DFT results

C₂Ta₂Zr in Immm, orthorhombic
functional: DFT-r2SCAN
unit-cell volume: 139.5 Å³
number of atoms in the cell: 10

Zn2SeTe in P-4m2
functional: DFT-PBEsol
conventional cell volume (4 atoms): 100.6 Å³

magnesium germanium nitride in P3m1, trigonal
functional: DFT-PBEsol
volume of the unit cell (Z = 1): 47.88 Å³

Ba₂BiInS₅ in Cmc2₁, orthorhombic
functional: DFT-PBEsol
volume of the unit cell (Z = 4): 953.3 Å³
volume per atom: 26.48 Å³

tritantalum pentanitride in C2/m, monoclinic
functional: DFT-r2SCAN
unit cell volume (32 atoms): 411.5 Å³

aluminium monoselenide in P6₃/mmc, hexagonal
functional: r2SCAN+rVV10
unit cell volume: 200.2 Å³
number of formula units Z: 4
volume per atom: 25.03 Å³

Ag3Mn2Cl8 in C2/m
functional: r2SCAN+U+rVV10
conventional cell volume: 589.4 Å³
number of formula units Z: 2

HfN₃TiV in P3m1, trigonal
functional: PET-OMat-S (machine-learned potential)
cell volume V: 60.74 Å³
number of formula units Z: 1